Calculated properties

r2SCAN meta-GGA predicts that BaInSn (space group P3m1) has an interband ε2 (0.5 eV) of 1.5, an interband ε2 (0.75 eV) of 6.9, an interband ε2 (1 eV) of 7.1, an interband ε2 (1.25 eV) of 9.4, an interband ε2 (1.5 eV) of 20 and an interband ε2 (2 eV) of 15.
r2SCAN meta-GGA predicts that FeB4 (space group P63/mmc) has an interband ε2 (0.5 eV) of 7.4, an interband ε2 (0.75 eV) of 13, an interband ε2 (1 eV) of 22, an interband ε2 (1.25 eV) of 24, an interband ε2 (1.5 eV) of 18 and an interband ε2 (2 eV) of 18.
r2SCAN meta-GGA gives Ba2Pd4In3Sb (space group P-4m2) an interband ε2 (3 eV) of 6.0 and an interband ε2 (5 eV) of 4.9.
r2SCAN meta-GGA predicts that Na3Ba(O2)4 (space group I4/mmm) has an interband ε2 (0.5 eV) of 16, an interband ε2 (0.75 eV) of 5.3, an interband ε2 (1 eV) of 0.88, an interband ε2 (1.25 eV) of 0.07, an interband ε2 (1.5 eV) of 0.00 and an interband ε2 (2 eV) of 0.00.
r2SCAN meta-GGA gives Ba2Au3Ga4Sn (space group P-4m2) an interband ε2 (0.5 eV) of 76, an interband ε2 (0.75 eV) of 46, an interband ε2 (1 eV) of 32, an interband ε2 (1.25 eV) of 25, an interband ε2 (1.5 eV) of 24 and an interband ε2 (2 eV) of 18.
r2SCAN meta-GGA gives Ta4Nb3Au (space group Pmmm) an interband ε2 (0.5 eV) of 117, an interband ε2 (0.75 eV) of 86, an interband ε2 (1 eV) of 54, an interband ε2 (1.25 eV) of 38, an interband ε2 (1.5 eV) of 30 and an interband ε2 (2 eV) of 20.
r²SCAN+rVV10 gives ZnInSnSe4 (space group Imma) an interband ε2 (0.5 eV) of 0.48, an interband ε2 (0.75 eV) of 0.34, an interband ε2 (1 eV) of 1.2, an interband ε2 (1.25 eV) of 1.3, an interband ε2 (1.5 eV) of 1.5 and an interband ε2 (2 eV) of 2.3.
r2SCAN meta-GGA predicts that PdIn2Sn2 (space group I41/amd) has an interband ε2 (3 eV) of 9.8 and an interband ε2 (5 eV) of 4.3.
r2SCAN meta-GGA gives BaAuSn2 (space group Cmcm) an interband ε2 (0.5 eV) of 11, an interband ε2 (0.75 eV) of 22, an interband ε2 (1 eV) of 26, an interband ε2 (1.25 eV) of 21, an interband ε2 (1.5 eV) of 17 and an interband ε2 (2 eV) of 18.
r2SCAN meta-GGA predicts that Ca2Au2ZnIn3 (space group Cm) has an interband ε2 (3 eV) of 14 and an interband ε2 (5 eV) of 4.1.
r2SCAN meta-GGA gives YMgAgGa (space group F-43m) an interband ε2 (0.5 eV) of 12, an interband ε2 (0.75 eV) of 13, an interband ε2 (1 eV) of 22, an interband ε2 (1.25 eV) of 28, an interband ε2 (1.5 eV) of 24 and an interband ε2 (2 eV) of 17.
r2SCAN meta-GGA gives Y2ScPd9 (space group P4/mmm) an interband ε2 (3 eV) of 18 and an interband ε2 (5 eV) of 8.7.
r2SCAN meta-GGA gives ordered PtIn0.5Al0.5 (space group Pmmm) an interband ε2 (0.5 eV) of 37, an interband ε2 (0.75 eV) of 30, an interband ε2 (1 eV) of 31, an interband ε2 (1.25 eV) of 22, an interband ε2 (1.5 eV) of 20 and an interband ε2 (2 eV) of 16.
r2SCAN meta-GGA gives Sc4CoPt3 (space group I4/mmm) an interband ε2 (3 eV) of 7.5 and an interband ε2 (5 eV) of 13.
r2SCAN meta-GGA gives Y4CuS2 (space group Cmcm) an interband ε2 (0.5 eV) of 44, an interband ε2 (0.75 eV) of 30, an interband ε2 (1 eV) of 27, an interband ε2 (1.25 eV) of 21, an interband ε2 (1.5 eV) of 15 and an interband ε2 (2 eV) of 7.8.
r2SCAN meta-GGA predicts that AgCu3Se3 (space group R-3) has an interband ε2 (0.5 eV) of 38, an interband ε2 (0.75 eV) of 20, an interband ε2 (1 eV) of 11, an interband ε2 (1.25 eV) of 7.6, an interband ε2 (1.5 eV) of 4.5 and an interband ε2 (2 eV) of 1.7.